Computed values

Q: What does HSE06 give for magnesium monosulfide (P3m1, trigonal)?
A: The cell volume is 452.3 Å³ and the number of atoms in the cell is 20.

Q: What does PBEsol give for GaNiPdSc (F-43m, cubic)?
A: The cell volume (Z = 4) is 232.1 Å³.

Task: estimate the SevenNet-l3i5 (machine-learned potential) result for Pt2Ni4Si3 (Amm2, orthorhombic).
Answer: conventional cell volume 232.0 Å³ and number of formula units Z 2

Task: estimate the PBEsol result for Hf6CN2 (P-31m, trigonal).
Answer: conventional cell volume 139.0 Å³ and number of formula units Z 1

Q: What does PET-OMat-S (machine-learned potential) give for RuSc4 (I4/m, tetragonal)?
A: The conventional cell volume is 215.9 Å³, the number of atoms in the cell is 10 and the volume per atom is 21.59 Å³.

Task: estimate the r2SCAN result for IrCrP (Pnma, orthorhombic).
Answer: unit cell volume (12 atoms) 164.2 Å³

Q: What does r²SCAN-L give for Zr4Si2CN (P-3m1, trigonal)?
A: The volume of the unit cell (8 atoms) is 126.9 Å³.

Task: estimate the r2SCAN result for SrRbSb (P4/nmm, tetragonal).
Answer: conventional cell volume 276.4 Å³ and number of formula units Z 2

Q: What does r2SCAN give for Y6CaSi2S14 (P3, trigonal)?
A: The conventional cell volume is 488.8 Å³ and the number of formula units Z is 1.

Q: What does PBEsol+D3(BJ) give for HSbS2 (C2/m, monoclinic)?
A: The volume of the unit cell (Z = 4) is 299.3 Å³.

Q: What does PBEsol give for Mg4CsSb3 (P4/mmm, tetragonal)?
A: The cell volume V (Z = 1) is 249.9 Å³.

Q: What does SevenNet-l3i5 (machine-learned potential) give for GaInBi2 (R3m)?
A: The cell volume (hexagonal axes) is 439.3 Å³ and the number of formula units Z is 3.

Task: estimate the PBEsol result for NiPtCo2Cu2 (P4/mmm, tetragonal).
Answer: unit-cell volume 69.68 Å³ and number of formula units Z 1

Task: estimate the r2SCAN result for Pd8Ge2P (C2/m, monoclinic).
Answer: volume of the conventional unit cell (Z = 2) 326.9 Å³

Q: What does PET-OMat-S (machine-learned potential) give for Zn2HgTe3 (P3m1, trigonal)?
A: The volume of the unit cell (Z = 1) is 191.5 Å³ and the volume per atom is 31.92 Å³.

Q: What does r²SCAN+D3(BJ) give for 1T-ZrTe2 (P-3m1)?
A: The volume of the conventional unit cell (3 atoms) is 92.19 Å³.